- RhLiK₂ in Fm-3m: r²SCAN unit cell volume (Z = 4) 458.2 Å³
- MnMgSr₂O₅ in Amm2: r2SCAN+U unit cell volume (Z = 4) 500.0 Å³
- Al₃Ga₂Sb₅ in I-4m2: vdW-DF3-opt1 unit cell volume 583.5 Å³, number of formula units Z 2
- Mn2CoNi in P4/mmm: PET-OMat-S (machine-learned potential) unit cell volume (Z = 1) 48.19 Å³
- CuPd₇ in Fm-3m: EAM (force field) unit cell volume 461.8 Å³, number of formula units Z 4
- InRh₁₅Y₁₆ in Fm-3m: r²SCAN unit cell volume (Z = 4) 2601 Å³
- ZnSn₅O₆ in Pmm2: r2SCAN+D3(BJ) unit cell volume 205.5 Å³, number of atoms in the cell 12
- AlInCu₂O₄ in P2/m: GGA-PBEsol unit cell volume 94.00 Å³, number of atoms in the cell 8
- MgSiSb₂ in Pna2₁: GGA-PBE unit cell volume 503.0 Å³, number of formula units Z 4, volume per atom 31.44 Å³
- WMoCo6 in P-6m2: r²SCAN (remark: doubtful) unit cell volume 91.33 Å³, number of formula units Z 1, volume per atom 11.42 Å³
- Zr6NiTe2 in P-62m: RPBE unit cell volume (Z = 1) 196.1 Å³
- Sn₃AlY₁₂ in P4/mmm: MACE-MPA-0 (machine-learned potential) unit cell volume 457.2 Å³, number of atoms in the cell 16
- V₃AlO₆ in R3: r2SCAN+rVV10 unit cell volume (hexagonal axes) 287.1 Å³, number of atoms in the cell 30
- chalcopyrite silver aluminum disulfide: PBEsol+D3(BJ) unit cell volume (16 atoms) 325.7 Å³
- zirconium nitride bromide (ZrNBr) in P4/nmm: r²SCAN unit cell volume 120.6 Å³, number of atoms in the cell 6, volume per atom 20.11 Å³
- GaPd₂Li in I4/mmm: r²SCAN unit cell volume (Z = 2) 108.2 Å³, volume per atom 13.53 Å³
- PrAcN2 in Cmmm: r²SCAN unit cell volume (16 atoms) 385.8 Å³, volume per atom 24.11 Å³
- zinc silicate (Zn₂SiO₄) in R-3: HSE unit cell volume (hexagonal axes, Z = 18) 1583 Å³, volume per atom 12.56 Å³
- NbCaB₄ in P6/mmm: LDA unit cell volume 60.17 Å³, number of formula units Z 1
- ZnBeSe₂ in Pmc2₁: MACE-MPA-0 (machine-learned potential) unit cell volume 164.5 Å³, number of atoms in the cell 8
- Mg₁₀GeBi in C2: MACE-MPA-0 (machine-learned potential) unit cell volume (Z = 2) 549.2 Å³
- SnRu₈Ti₄Ge₃ in Pm-3m: PET-MAD-S 1.6 (machine-learned potential) unit cell volume 227.1 Å³, number of atoms in the cell 16, volume per atom 14.20 Å³
- Zn₃CdSe₄ in P-43m: r2SCAN+rVV10 unit cell volume 190.6 Å³, number of atoms in the cell 8, volume per atom 23.83 Å³
- MnCoK₂O₄ in I-4: r²SCAN unit cell volume (Z = 2) 234.2 Å³, volume per atom 14.64 Å³
- ScZr3Cu4 in P4/mmm: SevenNet-0 (machine-learned potential) unit cell volume 139.8 Å³, number of formula units Z 1
- Cu₃AsTe₄ in I-42m: r²SCAN unit cell volume (16 atoms) 423.7 Å³
- Pd₄Zr₂HfAs₄ in Pm: r²SCAN unit cell volume (11 atoms) 199.3 Å³, volume per atom 18.12 Å³
- A15 niobium stannide in Pm-3n: PET-MAD-S 1.6 (machine-learned potential) unit cell volume (Z = 2) 150.2 Å³
- Ga₃CuSc₃ in C2/m: r²SCAN unit cell volume 516.0 Å³, number of atoms in the cell 28
- lead(II) telluride (PbTe) in P6₃/mmc: MS0 unit cell volume 137.8 Å³, number of atoms in the cell 4
- CaSrI₄ in P2/c: r2SCAN+rVV10 unit cell volume (12 atoms) 519.0 Å³
- Rb₄SSe in P4/mmm: PET-OMat-S+D3(BJ) (machine-learned potential) unit cell volume 241.8 Å³, number of formula units Z 1, volume per atom 40.30 Å³